First-principles data

formula & space group & functional & remark & result \\
\hline
double perovskite YBa$_2$SbO$_6$ & Fm-3m & PBEsol & - & unit cell volume (Z = 4) 592.2 Å³ \\
Mn2Co4In3Ga3 & I4/mmm & HSEsol & doubtful & cell volume 356.7 Å³; number of atoms in the cell 24 \\
Al$_3$NiAu$_2$Zr$_2$Hf & Amm2 & r2SCAN & - & volume of the unit cell (Z = 2) 315.4 Å³ \\
AlTl$_2$F$_5$ & I4mm & r2SCAN+rVV10 & - & cell volume 291.1 Å³; number of atoms in the cell 16; volume per atom 18.19 Å³ \\
CdK$_2$Ge$_2$F$_{12}$ & P-4 & r2SCAN & - & cell volume V (Z = 1) 264.5 Å³ \\
LaAg6In6 & P4/nbm & r2SCAN & - & cell volume V (52 atoms) 1175 Å³ \\
BaNbRuAs2 & I-4m2 & r2SCAN & - & unit cell volume 225.5 Å³; number of formula units Z 2 \\
SrBaO$_2$ & R-3m & r2SCAN+rVV10 & - & volume of the unit cell (hexagonal axes) 227.0 Å³; number of atoms in the cell 12 \\
C$_{18}$H$_{14}$N$_2$ & C2/c & r2SCAN+rVV10 & - & unit cell volume 1289 Å³; number of formula units Z 4 \\
FeVB$_2$ & Pmma & r2SCAN & - & unit cell volume (8 atoms) 68.64 Å³ \\
RhIr$_5$ & Pmm2 & r2SCAN & - & cell volume V 170.1 Å³; number of formula units Z 2 \\
lonsdaleite Si & - & PET-OMAD-S (machine-learned potential) & - & unit cell volume (4 atoms) 80.12 Å³; volume per atom 20.03 Å³ \\
Ti$_3$Zr$_3$Ge$_2$P & P-62m & HSE06 & - & unit cell volume (Z = 1) 156.0 Å³ \\
Y2In3N5 & I4/mmm & PET-OMat-S (machine-learned potential) & - & cell volume (20 atoms) 275.8 Å³; volume per atom 13.79 Å³ \\
InAgAuPd & I-4m2 & PET-OMat-S (machine-learned potential) & - & unit-cell volume (8 atoms) 143.2 Å³; volume per atom 17.90 Å³ \\
CsCl-type HfRu & - & revPBE & - & cell volume 34.75 Å³; number of atoms in the cell 2; volume per atom 17.38 Å³ \\
CdSnO3 & Cmcm & HSE06 & - & cell volume (20 atoms) 240.3 Å³ \\
WSiO$_5$ & Cc & r2SCAN & - & cell volume 355.3 Å³; number of atoms in the cell 28; volume per atom 12.69 Å³ \\
vacancy-ordered double perovskite Cs2ZrBr6 & Fm-3m & HSE06 & - & conventional cell volume (Z = 4) 1384 Å³ \\
Si$_7$C & I-42m & PBEsol & - & volume of the conventional unit cell (16 atoms) 272.6 Å³ \\
Ir$_8$Cu$_8$Sr$_{15}$SbO$_{48}$ & P1 & r2SCAN+U & - & unit-cell volume (Z = 1) 989.6 Å³ \\
bcc Ca & - & PBE & - & volume of the unit cell 84.39 Å³; number of atoms in the cell 2 \\
MgCaSi & Pnma & PET-OMat-S (machine-learned potential) & - & volume of the conventional unit cell 274.5 Å³; number of atoms in the cell 12; volume per atom 22.88 Å³ \\
KBCl$_4$ & I4$_1$/a & PBE & - & cell volume V 697.7 Å³; number of formula units Z 4; volume per atom 29.07 Å³ \\